DFT results

Task: estimate the r²SCAN+rVV10 result for BiBr₁₁ (space group P1̄).
Answer: energy above hull 97 meV/atom, cohesive energy 1.74 eV/atom, density 4.20 g/cm³ and formation energy with spin-orbit coupling -0.146 eV/atom

Q: What does r²SCAN+U give for a neutral vacant tin site in SnVO₂ (space group C2/m) (under tin-rich conditions)?
A: The unrelaxed formation energy is 0.46 eV and the change of net moment is 0.0 μB.